DFT results

Q: What does r²SCAN give for Pd7SnP2 (I4/mmm) (remark: metallic, and in good metals electrons carry most of the heat)?
A: The B/G is 4.04, the speed of longitudinal sound waves is 4.76 km s⁻¹, the transverse sound velocity is 2.06 km s⁻¹, the mean acoustic wave velocity is 2.32 km s⁻¹, the T_Debye is 277 K and the minimum phonon thermal conductivity is 0.79 W m⁻¹ K⁻¹.

Task: estimate the r²SCAN result for KLuO2 (R-3m) (T = 600 K).
Answer: median free path ℓ of the phonons that carry heat 14 nm, κ-weighted median phonon speed 2.9 km s⁻¹ and thermal-conductivity-weighted median phonon lifetime 4.2 ps

Task: estimate the r2SCAN+U result for MnInO3 (P63/mmc).
Answer: Mn 3d electron count per atom (filled states) 4.9, occupied Mn 3d band center relative to the valence band maximum -3.80 eV, In 5s electron count per atom (filled states) 0.5, occupied In 5s band center relative to the valence band maximum -6.34 eV, In 5p electron count per atom (filled states) 0.7 and occupied In 5p band center relative to the valence band maximum -4.70 eV

Task: estimate the r2SCAN+rVV10 with HSE06 band edges result for a ZrO2 (100) (Pca2_1)/HfO2 (001) (Pbca) heterostructure, fit 3.
Answer: valence band offset Ev(ZrO2) − Ev(HfO2) 0.114 eV and conduction band offset Ec(ZrO2) − Ec(HfO2) -0.395 eV

Task: estimate the r2SCAN+U result for SrMg14VO16 (Pmmm).
Answer: one-dimensional rms displacement of Sr atoms at 0 K 0.035 Å, one-dimensional rms displacement of Mg atoms at 0 K 0.050 Å, one-dimensional rms displacement of V atoms at 0 K 0.037 Å and one-dimensional rms displacement of O atoms at 0 K 0.055 Å

Q: What does r2SCANh, of the electrons alone, at long wavelengths give for Li2SnSe3 (Cc)?
A: The birefringence Δn is 0.115 and the refraction index is 2.213.

Q: What does GAM give for MoNi3 (Pmmm)?
A: The N(E) within ~0.2 eV of EF is 1.148 states/eV per atom, the avg. Fermi velocity vF is 2.556 10⁵ m/s and the energy relative to the Pmmn phase is 72.92 meV/atom.

Task: estimate the r²SCAN result for WC-type molybdenum mononitride.
Answer: % change in a per 1% change in cell volume 0.38 and percentage lattice strain Δc/c at 1% volume dilatation 0.24

Q: What does r2SCAN with spin–orbit coupling give for electrons in Ba3SiS5 (Pnma)?
A: The peak relaxation-time-normalized power factor at 300 K is 10 ×10¹⁰ W/(m K² s), the peak relaxation-time-normalized power factor at 600 K is 19 ×10¹⁰ W/(m K² s) and the peak relaxation-time-normalized power factor at 900 K is 23 ×10¹⁰ W/(m K² s).

Q: What does r2SCAN+rVV10 give for R-3m CuCrO2(1-102) on I-4 ZnIn2Te4(100)?
A: The W_sep is 0.295 J/m^2, the shortest interatomic distance across the interface is 2.83 Å and the dipole potential step across the interface is 0.0935 eV.

Q: What does r²SCAN give for a Sr2Cu3O4Br2(112) slab (I4/mmm) (top layer Cu2O2, then Sr, from the bulk band edges)?
A: The surface ionization potential is 4.48 eV.

Q: What does r²SCAN give for SrSn4O9 (P321)?
A: The formation energy per atom is -1.90 eV/atom.